First-principles data

Au₂In₃La₂ (space group C2/m) was studied in r²SCAN, where its energy above hull equals 68 meV/atom, its cohesive energy equals 3.84 eV/atom, its states at Fermi level equals 0.66 per eV per atom, its unenhanced Sommerfeld coefficient equals 10.92 mJ/(mol K²), its density equals 9.49 g/cm³ and its formation energy with spin-orbit coupling equals -0.730 eV/atom.